DFT results

crystal	symmetry	case	theory	result
InRu2Y3	P4/mmm, no. 123	-	DFT (r2SCAN)	energy above the hull (EAH) 3 meV/atom; crystal binding energy relative to isolated atoms 5.01 eV/atom; DOS at the Fermi level 0.51 per eV per atom; unenhanced Sommerfeld coefficient γ 7.20 mJ/(mol K²); ρ 7.37 g/cm³
MnRhZn6	Fm-3m	-	DFT (r2SCAN)	energy above the hull (EAH) 29 meV/atom; crystal binding energy relative to isolated atoms 2.40 eV/atom; DOS at the Fermi level 0.43 per eV per atom; unenhanced Sommerfeld coefficient γ 8.08 mJ/(mol K²); ρ 8.41 g/cm³
AlCo2Si2	P-3m1, no. 164	-	PBEsol+DMFT	electronic specific heat coefficient 3.980 mJ/(mol K²)
SrLaCu10	Pmmm	-	DFT (r2SCAN)	energy above the hull (EAH) 1 meV/atom; crystal binding energy relative to isolated atoms 3.82 eV/atom; DOS at the Fermi level 0.47 per eV per atom; unenhanced Sommerfeld coefficient γ 13.3 mJ/(mol K²); ρ 7.66 g/cm³
Ir12Co2Ni	I4/m	-	PBEsol+DMFT	electronic specific heat coefficient 61.85 mJ/(mol K²)
In2Ba3O5Se	P4/mmm, no. 123	-	DFT (r2SCAN)	S_vib at 50 K 50 J/(mol K); S_vib at 100 K 133 J/(mol K); S_vib at 200 K 264 J/(mol K); S_vib at 298 K 355 J/(mol K); S_vib at 600 K 535 J/(mol K); S_vib at 1000 K 671 J/(mol K)
InAuRhMg	P4mm, no. 99	-	DFT (r2SCAN)	energy above the hull (EAH) 92 meV/atom; crystal binding energy relative to isolated atoms 3.71 eV/atom; DOS at the Fermi level 0.34 per eV per atom; unenhanced Sommerfeld coefficient γ 3.16 mJ/(mol K²); ρ 10.7 g/cm³; E_form (SOC) -0.472 eV/atom
Sn3NbHf4	I4/mcm, no. 140	-	DFT (r2SCAN)	energy above the hull (EAH) 12 meV/atom; crystal binding energy relative to isolated atoms 5.60 eV/atom; DOS at the Fermi level 0.66 per eV per atom; unenhanced Sommerfeld coefficient γ 12.56 mJ/(mol K²); ρ 11.4 g/cm³; E_form (SOC) -0.400 eV/atom
Al2Ga3Zr	Cmmm, no. 65	-	DFT (r2SCAN)	energy above the hull (EAH) 131 meV/atom; crystal binding energy relative to isolated atoms 3.81 eV/atom; DOS at the Fermi level 0.41 per eV per atom; unenhanced Sommerfeld coefficient γ 5.76 mJ/(mol K²); ρ 5.80 g/cm³
Al2Rh2La	P4/nmm, no. 129	-	DFT (r2SCAN)	energy above the hull (EAH) 43 meV/atom; crystal binding energy relative to isolated atoms 5.34 eV/atom; DOS at the Fermi level 0.46 per eV per atom; unenhanced Sommerfeld coefficient γ 5.35 mJ/(mol K²); ρ 7.02 g/cm³
TaNiSi	R-3m	(10-11) surface, 6.6 Å film	PBEsol+DMFT	electronic specific heat coefficient 9.930 mJ/(mol K²)
Sr3In2As4	C2/c	-	r²SCAN+rVV10	constant-volume heat capacity at 50 K 98.1 J/(mol K); constant-volume heat capacity at 100 K 170.1 J/(mol K); constant-volume heat capacity at 200 K 207.9 J/(mol K); constant-volume heat capacity at 298 K 216.9 J/(mol K); constant-volume heat capacity at 600 K 222.3 J/(mol K); constant-volume heat capacity at 1000 K 224.1 J/(mol K)
RuZrSc2	Imm2, no. 44	-	DFT (r2SCAN)	energy above the hull (EAH) 19 meV/atom; crystal binding energy relative to isolated atoms 5.38 eV/atom; DOS at the Fermi level 0.75 per eV per atom; unenhanced Sommerfeld coefficient γ 7.08 mJ/(mol K²); ρ 5.76 g/cm³
Mn2CrGeN	I4/mcm, no. 140	-	DFT (r2SCAN)	energy above the hull (EAH) 72 meV/atom; crystal binding energy relative to isolated atoms 4.10 eV/atom; DOS at the Fermi level 0.33 per eV per atom; unenhanced Sommerfeld coefficient γ 3.85 mJ/(mol K²); ρ 6.49 g/cm³
SnIrRhTi	I-4m2, no. 119	-	DFT (r2SCAN)	energy above the hull (EAH) 16 meV/atom; crystal binding energy relative to isolated atoms 5.85 eV/atom; DOS at the Fermi level 0.20 per eV per atom; unenhanced Sommerfeld coefficient γ 1.84 mJ/(mol K²); ρ 12.27 g/cm³; E_form (SOC) -0.715 eV/atom
CoPtF6	R-3	-	r²SCAN+U	S_vib at 50 K 14.4 J/(mol K); S_vib at 100 K 50.4 J/(mol K); S_vib at 200 K 124.0 J/(mol K); S_vib at 298 K 183.2 J/(mol K); S_vib at 600 K 308.0 J/(mol K); S_vib at 1000 K 406.4 J/(mol K)
Mg2GaAl2	Cmmm	-	DFT (r2SCAN)	energy above the hull (EAH) 79 meV/atom; crystal binding energy relative to isolated atoms 2.70 eV/atom; DOS at the Fermi level 0.35 per eV per atom; unenhanced Sommerfeld coefficient γ 4.15 mJ/(mol K²); ρ 3.10 g/cm³
Au2CuTi	Pmmm, no. 47	-	DFT (r2SCAN)	energy above the hull (EAH) 81 meV/atom; crystal binding energy relative to isolated atoms 4.14 eV/atom; DOS at the Fermi level 0.42 per eV per atom; unenhanced Sommerfeld coefficient γ 3.96 mJ/(mol K²); ρ 13.37 g/cm³; E_form (SOC) -0.311 eV/atom
Zr2HfScN	P4/mmm, no. 123	-	DFT (r2SCAN)	energy above the hull (EAH) 135 meV/atom; crystal binding energy relative to isolated atoms 6.07 eV/atom; DOS at the Fermi level 0.86 per eV per atom; unenhanced Sommerfeld coefficient γ 10.20 mJ/(mol K²); ρ 7.40 g/cm³; E_form (SOC) -0.763 eV/atom
Rh5Cr3	Cmmm, no. 65	-	DFT (r2SCAN)	energy above the hull (EAH) 7 meV/atom; crystal binding energy relative to isolated atoms 4.85 eV/atom; DOS at the Fermi level 0.88 per eV per atom; unenhanced Sommerfeld coefficient γ 16.48 mJ/(mol K²); ρ 10.24 g/cm³
AlFeTa6	Pm-3, no. 200	-	DFT (r2SCAN)	energy above the hull (EAH) 66 meV/atom; crystal binding energy relative to isolated atoms 7.08 eV/atom; DOS at the Fermi level 0.72 per eV per atom; unenhanced Sommerfeld coefficient γ 13.52 mJ/(mol K²); ρ 14.37 g/cm³; E_form (SOC) -0.079 eV/atom
Hg2TaV2S6	P-1	-	r²SCAN+rVV10	energy above the hull (EAH) 74 meV/atom; crystal binding energy relative to isolated atoms 4.36 eV/atom; DOS at the Fermi level 0.33 per eV per atom; unenhanced Sommerfeld coefficient γ 8.5 mJ/(mol K²); ρ 5.81 g/cm³; E_form (SOC) -0.881 eV/atom
HfZr3CN3	Pm-3m	-	PET-OMAD-S (machine-learned potential)	lowest optical phonon frequency at Γ (imaginary shown as negative) 156.9 cm^-1; direction-averaged CLTE at 300 K 6.452 ×10⁻⁶ K⁻¹; mode-averaged Grüneisen parameter at T = 300 K 1.692; molar heat capacity at constant pressure and 300 K 156.16 J/(mol K); entropy at 298.15 K 151.84 J/(mol K)
NbCrBa2O6	Fm-3m, no. 225	-	a learned potential, quasi-harmonic to first order, at constant pressure, on a structure that the potential relaxed and DFT didn't	MLIP-predicted specific heat at constant pressure at 300 K 201 J/(mol K)
VMo2C2	R-3m	-	r²SCAN, harmonic, at constant volume	harmonic heat capacity CV at 298 K (r2SCAN) 94.5 J/(mol K)
Ag5MgSr6	Immm, no. 71	-	DFT (r2SCAN)	energy above the hull (EAH) 74 meV/atom; crystal binding energy relative to isolated atoms 2.42 eV/atom; DOS at the Fermi level 0.91 per eV per atom; unenhanced Sommerfeld coefficient γ 25.7 mJ/(mol K²); ρ 4.92 g/cm³
Ga4MgLa5	P4/mmm, no. 123	-	DFT (r2SCAN)	energy above the hull (EAH) 74 meV/atom; crystal binding energy relative to isolated atoms 3.79 eV/atom; DOS at the Fermi level 0.66 per eV per atom; unenhanced Sommerfeld coefficient γ 15.5 mJ/(mol K²); ρ 5.97 g/cm³
Sc6AgZn3	P21/m	-	DFT (r2SCAN)	energy above the hull (EAH) 64 meV/atom; crystal binding energy relative to isolated atoms 3.39 eV/atom; DOS at the Fermi level 0.81 per eV per atom; unenhanced Sommerfeld coefficient γ 19.1 mJ/(mol K²); ρ 4.75 g/cm³
IrGaYO6	P-31c, no. 163	-	DFT (r2SCAN)	constant-volume heat capacity at 50 K 25.2 J/(mol K); constant-volume heat capacity at 100 K 67.5 J/(mol K); constant-volume heat capacity at 200 K 132.3 J/(mol K); constant-volume heat capacity at 298 K 169.2 J/(mol K); constant-volume heat capacity at 600 K 207.0 J/(mol K); constant-volume heat capacity at 1000 K 217.8 J/(mol K)
BiB2O4(OH)	P31	-	DFT (r2SCAN)	constant-volume heat capacity at 50 K 22.5 J/(mol K); constant-volume heat capacity at 100 K 47.7 J/(mol K); constant-volume heat capacity at 200 K 89.1 J/(mol K); constant-volume heat capacity at 298 K 122.4 J/(mol K); constant-volume heat capacity at 600 K 179.1 J/(mol K); constant-volume heat capacity at 1000 K 201.6 J/(mol K)
In2FeTeSe3	P1, no. 1	-	r²SCAN+rVV10	constant-volume heat capacity at 50 K 72.8 J/(mol K); constant-volume heat capacity at 100 K 126.0 J/(mol K); constant-volume heat capacity at 200 K 158.9 J/(mol K); constant-volume heat capacity at 298 K 167.3 J/(mol K); constant-volume heat capacity at 600 K 172.9 J/(mol K); constant-volume heat capacity at 1000 K 173.6 J/(mol K)
VTiP2	P-3m1, no. 164	-	DFT (r2SCAN)	energy above the hull (EAH) 46 meV/atom; crystal binding energy relative to isolated atoms 5.10 eV/atom; DOS at the Fermi level 0.55 per eV per atom; unenhanced Sommerfeld coefficient γ 5.16 mJ/(mol K²); ρ 4.41 g/cm³